Computed values

| crystal | symmetry | theory | remark | magnetic moment per atom [μB/atom] |
|---|---|---|---|---|
| B-vanadium pentoxide | C2/c | r²SCAN+rVV10 | - | 0.00 |
| cubic IrNiBa2O6 | Fm-3m | DFT (PBE) | - | 0.50 |
| monoclinic Mn2F5 | C2/c | r²SCAN+U+rVV10 | - | 1.29 |
| titanite-type TaAlCaO5 | - | HSE06 hybrid DFT | - | 0.00 |
| HfSiPS2 | P-3m1 | r²SCAN+rVV10 | - | 0.00 |
| hexagonal TlPd5CsTe2 | P-6m2 | r²SCAN+rVV10 | - | 0.00 |
| hexagonal CuCs3O3 | P-62m | DFT (PBE) | - | 0.00 |
| cubic PdPbO3 | Fd-3m | DFT (PBEsol) | - | 0.00 |
| tetragonal BaTl2Te4 | I422 | r²SCAN+rVV10 | - | 0.00 |
| cubic TiZrN2 | Fd-3m | r2SCAN meta-GGA | - | 0.00 |
| ReMnSi | P-62m | r2SCAN meta-GGA | - | 0.00 |
| tetragonal FeLi2KO4 | I-42m | DFT (PBE) | - | 0.38 |
| tetragonal BeCdBa2Te4 | I-42m | r²SCAN+rVV10 | - | 0.00 |
| orthorhombic TlOCN | Ima2 | rev-vdW-DF2 | - | 0.00 |
| Rb3CrCl5 | C2/c | r²SCAN+U | the magnetic order is undecided | 0.44 |
| monoclinic lead fluoride sulfate (Pb2(SO4)F2) | C2/c | r2SCAN meta-GGA | - | 0.00 |